{"compound": "Ag3F6Pd", "space_group": "Fmmm", "method": "r²SCAN", "hull distance [meV atom⁻¹]": 66, "E_coh per atom [eV atom⁻¹]": 3.06, "D_calc [g/cc]": 5.90}
{"compound": "BiSb2Y3", "space_group": "P-3m1", "method": "r2SCAN+rVV10", "Y 4d PDOS per atom integrated over occupied states": 2.0, "Bi 6s PDOS per atom integrated over occupied states": 1.6, "band center ε_6s − E_F of occupied Bi states [eV]": -10.76, "Bi 6p PDOS per atom integrated over occupied states": 3.9, "band center ε_6p − E_F of occupied Bi states [eV]": -2.16, "Sb 5s PDOS per atom integrated over occupied states": 1.5}
{"compound": "N2OTaY", "space_group": "Pmc2_1", "system": "at p = 20 GPa", "method": "GGA-PBEsol", "cell volume per atom [Å³/atom]": 11}
{"compound": "Ba2ZnF6", "space_group": "P-3m1", "system": "-0.75% uniaxial strain along [0001]", "method": "DFT-LDA", "cell volume per atom [Å³/atom]": 13}
{"compound": "Al2MnPt9", "space_group": "P4/mmm", "method": "r²SCAN", "unscreened plasma frequency [eV]": 4.55, "v_F,rms [×10⁵ m/s]": 3.88, "ρλ [×10⁻¹⁶ Ω m²]": 10.2, "smallest principal plasma frequency [eV]": 3.89, "largest intraband plasma frequency [eV]": 4.85, "best-axis ρλ [×10⁻¹⁶ Ω m²]": 9.13}
{"compound": "Os2P2Yb", "space_group": "I4/mmm", "method": "r²SCAN", "minimum osmium–phosphorus bond distance d_min [Å]": 2.34, "minimum ytterbium–phosphorus bond distance d_min [Å]": 3.12}
{"compound": "B2CoCr2", "space_group": "P4/mbm", "method": "r²SCAN", "interband part of Im ε(ω) at a photon energy of 0.5 eV": 58, "interband part of Im ε(ω) at a photon energy of 0.75 eV": 40, "interband part of Im ε(ω) at a photon energy of 1 eV": 31, "interband part of Im ε(ω) at a photon energy of 1.25 eV": 28, "interband part of Im ε(ω) at a photon energy of 1.5 eV": 32, "interband part of Im ε(ω) at a photon energy of 2 eV": 24}
{"compound": "Cu3Si (tricopper silicide)", "space_group": "Pm-3n", "method": "r²SCAN", "avg. Bader charge (Cu) [e]": 0.01, "avg. Bader charge (Si) [e]": -0.04}